First-principles data

When Ni on Mg's site in SrMg2S3 [P-3m1] is calculated with r2SCAN with HSE06 band edges, the FWHM at room temperature of the luminescence from hole capture by a centre of charge -1 is 0.60 eV.